DFT results

- Ba2 O6 Sb1 Sc1 (Fm3̄m), point defect V_{O}: r2SCAN with HSE06 band edges (remark: further charges may be stable) zero-phonon line (ZPL) for electron capture at q = +1 2.90 eV, structural relaxation energy after a defect of charge +1 captures an electron 1.15 eV, average phonon energy for electron capture in charge state +1 61 meV, HR factor S, lower limit (e⁻ capture, charge state +1) 18.8, classical activation energy for non-radiative electron capture by a centre of charge +1 0.66 eV, vertical emission energy for radiative electron capture by the +1 state 1.75 eV